Computed values

Cs₂LiCeBr₆ elpasolite; r2SCAN+U; Vzz at the Cs nucleus 0.00 ×10²¹ V/m²; Vzz at the Li nucleus 0.00 ×10²¹ V/m²; Vzz at the Ce nucleus 0.00 ×10²¹ V/m²; Vzz at the Br nucleus 7.30 ×10²¹ V/m²; asymmetry parameter of the electric field gradient at Br 0.00; abs(CQ) for Br 54.5 MHz
Mn2AlCr3Se8 in R-3m; r2SCAN; NV (300 K) 4.8e+19 cm⁻³; energy separation to the next valence band of the same spin 0.00 eV; energy separation between the spin-up and spin-down valence-band maxima 1.01 eV